We ran r²SCAN+rVV10 on Rb2Be2O3 (Immm) and found that its unit cell volume is 265.4 Å³ and its number of formula units Z is 2. We ran vdW-DF2 on Rh2NiPtGe2 (P-4m2) and found that its unit cell volume is 102.1 Å³ and its number of atoms in the cell is 6. When W4VC5 (P-6m2) is calculated with PBEsol, the unit cell volume is 100.6 Å³, the number of formula units Z is 1 and the volume per atom is 10.06 Å³. When ZnIn2SiO6 (P4/mmm) is calculated with PBEsol, the unit cell volume (Z = 1) is 102.1 Å³. When Ag3Cu3Sn2 (R-3m) is calculated with PBE, the unit cell volume (hexagonal axes, Z = 3) is 412.5 Å³ and the volume per atom is 17.19 Å³. When HfMoN (P3m1) is calculated with r2SCAN, the unit cell volume (Z = 1) is 41.07 Å³. We ran HSE06 on AgCuSiSe3 (Cc) and found that its unit cell volume is 549.4 Å³ and its number of atoms in the cell is 24. We ran vdW-DF2 on AuIn4 (Ccce) and found that its unit cell volume (Z = 4) is 629.3 Å³ and its volume per atom is 31.46 Å³. When Zr3N (P6322) is calculated with BEEF-vdW, the unit cell volume is 146.9 Å³ and the number of formula units Z is 2. We ran r²SCAN+D4 on Nb2O4BrF (Cm) and found that its unit cell volume (16 atoms) is 254.6 Å³. When 3R-copper(I) aluminate is calculated with PET-OMat-S+D3(BJ) (machine-learned potential), the unit cell volume (hexagonal axes) is 119.3 Å³ and the number of formula units Z is 3. When NaZnP (P-6m2) is calculated with BEEF-vdW, the unit cell volume is 63.93 Å³ and the number of formula units Z is 1. When Fe3Co4Pt3 (P3m1) is calculated with PBEsol, the unit cell volume (10 atoms) is 124.5 Å³. We ran MS1 on VPd2Cu (P4/mmm) and found that its unit cell volume is 53.49 Å³ and its number of formula units Z is 1. When TaVO5 (Pm) is calculated with LDA, the unit cell volume (7 atoms) is 81.87 Å³. We ran revPBE on hcp Ru (P63/mmc) and found that its unit cell volume is 27.82 Å³ and its number of atoms in the cell is 2. We ran r²SCAN+rVV10 on N4I (Pna21) and found that its unit cell volume is 524.0 Å³ and its number of atoms in the cell is 20. We ran r2SCAN on NaCaPt4 (F-43m) and found that its unit cell volume (24 atoms) is 434.4 Å³. We ran PET-OMat-S (machine-learned potential) on AgCuSb2 (Amm2) and found that its unit cell volume is 193.0 Å³ and its number of formula units Z is 2. We ran PBE+D3(BJ) on Tl4Ga4SSe7 (P3m1) and found that its unit cell volume is 434.0 Å³, its number of formula units Z is 1 and its volume per atom is 27.13 Å³. We ran r2SCAN on Fe2Ni2Ga (R-3m) and found that its unit cell volume (hexagonal axes, 15 atoms) is 174.8 Å³. We ran r²SCAN+rVV10 on CuIn2AsSe2 (I-4m2) and found that its unit cell volume is 306.2 Å³, its number of atoms in the cell is 12 and its volume per atom is 25.52 Å³. When Bi2Sn2O7 (bismuth pyrostannate) (P41212) is calculated with r²SCAN+rVV10, the unit cell volume is 603.7 Å³ and the number of formula units Z is 4. We ran SCAN on CeN (Fm-3m) and found that its unit cell volume (Z = 4) is 129.3 Å³.